First-principles data

NaCd2GaSe3S (space group Cm) by r2SCAN => cell volume 429.3 Å³, number of atoms in the cell 16, volume per atom 26.83 Å³
ZrIrPtCu (space group Pmmm) by r2SCAN => unit cell volume (Z = 1) 61.20 Å³
TlTbSe2 (space group R-3m) by rev-vdW-DF2 => unit cell volume (hexagonal axes) 346.2 Å³, number of atoms in the cell 12
YScBN3 (space group Imm2) by PBEsol => volume of the conventional unit cell 139.2 Å³, number of atoms in the cell 12
Sc3Sn2 (space group Pnma) by r2SCAN => unit cell volume (20 atoms) 499.0 Å³, volume per atom 24.95 Å³
InGaTe2 (space group P-6m2) by PBE+D3(BJ) => cell volume 258.4 Å³, number of atoms in the cell 8, volume per atom 32.30 Å³
Hf2MoPd (space group Fm-3m) by LDA => volume of the unit cell 271.3 Å³, number of atoms in the cell 16, volume per atom 16.96 Å³
BaPtZnGa2 (space group I-4m2) by r2SCAN => unit cell volume 218.6 Å³, number of formula units Z 2, volume per atom 21.86 Å³
GaIn2AsSb2 (space group P3m1) by PBE => unit cell volume (6 atoms) 192.2 Å³
Cu3As (space group P6_322) by r2SCAN => conventional cell volume (Z = 2) 119.3 Å³
RhAs3 (space group Im-3) by r2SCAN => unit cell volume (32 atoms) 614.1 Å³
Sr8Ir4CoPd3 (space group R3m) by SevenNet-0 (machine-learned potential) => volume of the conventional unit cell (hexagonal axes, Z = 3) 1692 Å³
LuCuP2 (space group P4/nmm) by r2SCAN => conventional cell volume (Z = 2) 127.9 Å³, volume per atom 15.99 Å³
HfO2 (space group C2/m) by r2SCAN => cell volume 261.0 Å³, number of atoms in the cell 18, volume per atom 14.50 Å³
TaON (space group P2_1/c) by r2SCAN => unit-cell volume (Z = 4) 156.0 Å³
LaAuI (space group P-3m1) by vdW-DF-cx => unit cell volume (6 atoms) 202.7 Å³